DFT results

C4H11NO2 (space group P21/c) was studied in CHGNet 0.3.0+D3(BJ) (machine-learned potential), where its unit cell volume equals 525.7 Å³, its number of formula units Z equals 4 and its volume per atom equals 7.301 Å³.
SbGaAs2 (space group Cm) was studied in DFT-PBEsol, where its cell volume (24 atoms) equals 605.3 Å³.
Hf2V2CN3 (space group P4/mmm) was studied in SevenNet-0 (machine-learned potential), where its volume of the conventional unit cell equals 84.08 Å³ and its number of atoms in the cell equals 8.
Mg4TlAg3 (space group Im-3m) was studied in RPBE, where its unit cell volume equals 332.4 Å³ and its number of formula units Z equals 2.
TiAlGe (space group I41/amd) was studied in DFT-r2SCAN, where its unit cell volume (Z = 8) equals 383.5 Å³.
Ir3Sn (space group Pm-3m) was studied in DFT-PBE, where its volume of the conventional unit cell (4 atoms) equals 63.24 Å³.
SrGa2B2N (space group I4/mmm) was studied in DFT-r2SCAN, where its volume of the conventional unit cell (Z = 2) equals 162.1 Å³.
Within DFT-r2SCAN, Rb2Au2I3Cl3 (space group P1) is found to have a unit-cell volume of 361.3 Å³, a number of formula units Z of 1 and a volume per atom of 36.13 Å³.